With the study of a defect (r²SCAN+rVV10, against HSE06's band edges), we obtain for substitutional carbon on the nitrogen site in MgGa<sub>2</sub>SiN<sub>4</sub> (Pmn2<sub>1</sub>) an E<sub>f</sub>(defect) at E<sub>F</sub> = (E<sub>V</sub> + E<sub>C</sub>)/2 for the most favorable chemical potentials of 2.17 eV. With the study of a defect (r²SCAN, against HSE06's band edges), we obtain for Si on V's site in TlUVO6 (P21/c) an E<sub>f</sub>(defect) at E<sub>F</sub> = (E<sub>V</sub> + E<sub>C</sub>)/2 for the most favorable chemical potentials of 1.55 eV. With the study of a defect (r²SCAN+rVV10, against HSE06's band edges), we obtain for Cl on S's site in Sb3AsS6 (Pmc21) an E<sub>f</sub>(defect) at E<sub>F</sub> = (E<sub>V</sub> + E<sub>C</sub>)/2 for the most favorable chemical potentials of -0.15 eV. Calculations on a hydrogen interstitial defect in LuAsO<sub>4</sub> (I4<sub>1</sub>/amd) with the study of a defect (r²SCAN, against HSE06's band edges) yield an E<sub>f</sub>(defect) at E<sub>F</sub> = (E<sub>V</sub> + E<sub>C</sub>)/2 for the most favorable chemical potentials of 0.86 eV. Calculations on substitutional beryllium on the gallium site in Ga<sub>7</sub>AlP<sub>8</sub> (F-43m) with the study of a defect (r²SCAN, against HSE06's band edges) yield an E<sub>f</sub>(defect) at E<sub>F</sub> = (E<sub>V</sub> + E<sub>C</sub>)/2 for the most favorable chemical potentials of -0.10 eV and a defect formation energy E<sub>f</sub> (most stable site, E<sub>F</sub> at mid-gap, growth conditions favoring the defect) of -0.10 eV. With the study of a defect (r²SCAN, against HSE06's band edges), we obtain for interstitial Co in Bi2ZrO5 (Pnma) an E<sub>f</sub>(defect) at E<sub>F</sub> = (E<sub>V</sub> + E<sub>C</sub>)/2 for the most favorable chemical potentials of 1.85 eV and a formation energy of the interstitial with the Fermi level at midgap, referenced to the pure element of 1.52 eV. Calculations on substitutional sodium on the calcium site in CaAgSF (Ibam) with the study of a defect (r²SCAN+rVV10, against HSE06's band edges) yield an E<sub>f</sub>(defect) at E<sub>F</sub> = (E<sub>V</sub> + E<sub>C</sub>)/2 for the most favorable chemical potentials of -0.24 eV. Calculations on substitutional rhodium on the silicon site in Mg<sub>2</sub>Si<sub>2</sub>As<sub>3</sub>P (C2) with the study of a defect (r²SCAN, against HSE06's band edges) yield an E<sub>f</sub>(defect) at E<sub>F</sub> = (E<sub>V</sub> + E<sub>C</sub>)/2 for the most favorable chemical potentials of 2.97 eV and a defect formation energy E<sub>f</sub> (most stable site, E<sub>F</sub> at mid-gap, growth conditions favoring the defect) of 2.97 eV. Calculations on interstitial Cl in alpha-PbO2-type SnO2 (Pbcn) with the study of a defect (r²SCAN, against HSE06's band edges) yield an E<sub>f</sub>(defect) at E<sub>F</sub> = (E<sub>V</sub> + E<sub>C</sub>)/2 for the most favorable chemical potentials of 5.32 eV and a formation energy of the interstitial with the Fermi level at midgap, referenced to the pure element of 4.12 eV. Calculations on Pd on Ag's site in LiAgCdAl2S5 (C222) with the study of a defect (r²SCAN+rVV10, against HSE06's band edges) yield an E<sub>f</sub>(defect) at E<sub>F</sub> = (E<sub>V</sub> + E<sub>C</sub>)/2 for the most favorable chemical potentials of 1.01 eV. Calculations on substitutional phosphorus on the tellurium site in MgHgTe<sub>2</sub> (R3m) with the study of a defect (r²SCAN+rVV10, against HSE06's band edges) yield an E<sub>f</sub>(defect) at E<sub>F</sub> = (E<sub>V</sub> + E<sub>C</sub>)/2 for the most favorable chemical potentials of 0.83 eV and a defect formation energy E<sub>f</sub> (most stable site, E<sub>F</sub> at mid-gap, growth conditions favoring the defect) of 0.83 eV. With the study of a defect (r²SCAN, against HSE06's band edges, with one trapped carrier's self-interaction removed), we obtain for a copper interstitial defect in AlSi<sub>4</sub>C<sub>4</sub>N (Cmc2<sub>1</sub>) an E<sub>f</sub>(defect) at E<sub>F</sub> = (E<sub>V</sub> + E<sub>C</sub>)/2 for the most favorable chemical potentials of 5.20 eV and a mid-gap formation enthalpy ΔH<sub>f</sub> of the Cu interstitial (Δμ_Cu = 0 relative to the element) of 5.20 eV. Calculations on substitutional nitrogen on the oxygen site in GeSi<sub>3</sub>O<sub>8</sub> (P3<sub>2</sub>21) with the study of a defect (r²SCAN, against HSE06's band edges) yield an E<sub>f</sub>(defect) at E<sub>F</sub> = (E<sub>V</sub> + E<sub>C</sub>)/2 for the most favorable chemical potentials of 3.13 eV. Calculations on substitutional rhodium on the zirconium site in ZrTaN<sub>3</sub> (Pnma) with the study of a defect (r²SCAN, against HSE06's band edges) yield an E<sub>f</sub>(defect) at E<sub>F</sub> = (E<sub>V</sub> + E<sub>C</sub>)/2 for the most favorable chemical potentials of 4.25 eV and a defect formation energy E<sub>f</sub> (most stable site, E<sub>F</sub> at mid-gap, growth conditions favoring the defect) of 4.25 eV.